ordered Cd₀.₂₅Hg₀.₅Zn₀.₂₅Te in P3m1 / DFT (PBEsol) / lowest optical phonon at the zone centre (negative if imaginary): 18.57 cm⁻¹
In₄N₃P in Pm / r2SCAN meta-GGA / lowest optical phonon at the zone centre (negative if imaginary): 63.06 cm⁻¹
Mo2GaC MAX phase in P63/mmc, -1% biaxial strain in the (0001) plane / DFT (PBEsol) / lowest optical phonon at the zone centre (negative if imaginary): 79.71 cm⁻¹
CdI2-type SiS₂, -1.5% biaxial strain parallel to (0001) / HSE06+D3 / lowest optical phonon at the zone centre (negative if imaginary): 245.2 cm⁻¹
GaCo₂Ti₃ in P4/mmm / DFT (PBEsol) / lowest optical phonon at the zone centre (negative if imaginary): 89.77 cm⁻¹
RuHf₂N₃ in Immm / r2SCAN meta-GGA / lowest optical phonon at the zone centre (negative if imaginary): -75.70 cm⁻¹
InGa2Te2Se in Cm, -3% biaxial strain in the (001) plane / r²SCAN+D3(BJ) / lowest optical phonon at the zone centre (negative if imaginary): 37.52 cm⁻¹
Cu₂Ge in Fm-3m / r2SCAN meta-GGA / lowest optical phonon at the zone centre (negative if imaginary): 143.9 cm⁻¹
Hg₅MgSe₄Te₂ in P3m1, +2% biaxial strain parallel to (0001) / DFT (PBEsol) / lowest optical phonon at the zone centre (negative if imaginary): 15.21 cm⁻¹
Mg3ZnCd in Imm2, at 2 GPa / r2SCAN meta-GGA / lowest optical phonon at the zone centre (negative if imaginary): 39.98 cm⁻¹
ZnPd₅P in P4/mmm / HSE06 hybrid DFT / lowest optical phonon at the zone centre (negative if imaginary): 76.30 cm⁻¹
ordered In₀.₂₅Al₀.₇₅Sb in R3m / DFT (PBEsol) / lowest optical phonon at the zone centre (negative if imaginary): 31.99 cm⁻¹ / mean lattice thermal conductivity at 300 K: 13.66 W/(m K) / lattice thermal conductivity across the c axis at 300 K: 15.96 W/(m K) / mean lattice thermal conductivity at 300 K with a single isotope of each element: 13.82 W/(m K)
Zn₃Sn in Pm-3m / SevenNet-0 (machine-learned potential) / lowest optical phonon at the zone centre (negative if imaginary): -32.21 cm⁻¹
NaBZrO₄ in I-4 / DFT (PBEsol) / lowest optical phonon at the zone centre (negative if imaginary): 113.5 cm⁻¹
Al₂InNP₂ in I-4m2, +0.75% shear deformation between [100] and [001] / r2SCAN meta-GGA / lowest optical phonon at the zone centre (negative if imaginary): 87.73 cm⁻¹ / mean lattice thermal conductivity at 300 K: 16.54 W/(m K) / lattice thermal conductivity across the c axis at 300 K: 20.51 W/(m K) / mean lattice thermal conductivity at 300 K with a single isotope of each element: 16.57 W/(m K)
Cs2ScAlTe4 in C2, +3% biaxial strain in the (001) plane / DFT (PBEsol) / lowest optical phonon at the zone centre (negative if imaginary): 20.38 cm⁻¹ / mean electronic relative permittivity: 4.768 / long-wavelength refractive index (mean over directions): 2.184
Ba3Sn2O7 in Cmmm, -1% biaxial strain in the (001) plane / DFT (PBEsol) / lowest optical phonon at the zone centre (negative if imaginary): 16.46 cm⁻¹ / mean electronic relative permittivity: 4.587 / long-wavelength refractive index (mean over directions): 2.142
ordered Hg₀.₅Mg₀.₅Se in Pmc2₁ / DFT (PBEsol) / lowest optical phonon at the zone centre (negative if imaginary): 20.39 cm⁻¹
PbLi₂GeTe₄ in I-42m / PET-OMat-S (machine-learned potential) / lowest optical phonon at the zone centre (negative if imaginary): -40.63 cm⁻¹
ordered Sr₀.₅Ca₀.₅Ir₂Ge₂ in Cmmm, +0.5% biaxial strain parallel to (001) / DFT (PBEsol) / lowest optical phonon at the zone centre (negative if imaginary): 75.43 cm⁻¹
cubic inverse perovskite Ca₃GeO, uniaxially strained by -0.75% along [001] / DFT (PBEsol) / lowest optical phonon at the zone centre (negative if imaginary): 104.1 cm⁻¹
CuAg₂AsO₄ in I-4 / r2SCAN meta-GGA / lowest optical phonon at the zone centre (negative if imaginary): -64.28 cm⁻¹
TiS in P63/mmc, -3.6% uniaxial strain along [1-100] / PET-MAD-S 1.6 (machine-learned potential) / lowest optical phonon at the zone centre (negative if imaginary): 219.2 cm⁻¹
ordered Mg₀.₅Zn₀.₅S in P3m1 / DFT (PBEsol) / lowest optical phonon at the zone centre (negative if imaginary): 71.16 cm⁻¹ / mean lattice thermal conductivity at 300 K: 14.98 W/(m K) / lattice thermal conductivity across the c axis at 300 K: 16.18 W/(m K) / lattice thermal conductivity along the c axis at 300 K: 12.58 W/(m K) / mean lattice thermal conductivity at 300 K with a single isotope of each element: 15.58 W/(m K)
NbHf₃C₂N₂ in P4/mmm / PET-OMat-S (machine-learned potential) / lowest optical phonon at the zone centre (negative if imaginary): 103.3 cm⁻¹
CdPd₇ in Fm-3m, uniaxially strained by +2.4% along [110], zero transverse strain / r2SCAN meta-GGA / lowest optical phonon at the zone centre (negative if imaginary): 80.93 cm⁻¹
Pd6AuCu2Sn3 in Pmmm, -2.25% biaxial strain in the (010) plane / r2SCAN meta-GGA / lowest optical phonon at the zone centre (negative if imaginary): 53.51 cm⁻¹
Zn₂SrF₆ in P-31m, uniaxially strained by +2% along [1-100] / DFT (PBEsol) / lowest optical phonon at the zone centre (negative if imaginary): 92.51 cm⁻¹ / mean electronic relative permittivity: 2.320 / long-wavelength refractive index (mean over directions): 1.523
B2PAs in Pmc21, -1.2% biaxial strain in the (001) plane / GFN1-xTB (tight binding) / lowest optical phonon at the zone centre (negative if imaginary): 128.2 cm⁻¹
ilmenite-type SnZnO₃, -1.5% biaxial strain parallel to (0001) / r2SCAN meta-GGA / lowest optical phonon at the zone centre (negative if imaginary): 123.8 cm⁻¹ / mean electronic relative permittivity: 4.188 / long-wavelength refractive index (mean over directions): 2.046 / birefringence (extraordinary less ordinary index): -0.051
Sn₂CaS₃ in I4/mmm / PET-OMAD-S (machine-learned potential) / lowest optical phonon at the zone centre (negative if imaginary): 48.04 cm⁻¹
MgSiO₃ in R3c, P = 1.5 GPa / DFT (PBEsol) / lowest optical phonon at the zone centre (negative if imaginary): 272.6 cm⁻¹ / mean lattice thermal conductivity at 300 K: 21.13 W/(m K) / lattice thermal conductivity across the c axis at 300 K: 21.46 W/(m K) / lattice thermal conductivity along the c axis at 300 K: 20.48 W/(m K) / mean lattice thermal conductivity at 300 K with a single isotope of each element: 21.48 W/(m K); vs lab value: MgSiO3 (enstatite, Pbca) at ambient pressure: thermal conductivity = 4.5 W/(m K) (298 K, average of literature measurements, mostly 20-35 C), thermal conductivity = 4.34 W/(m K) (293 K), thermal conductivity = 4.47 W/(m K) (293 K)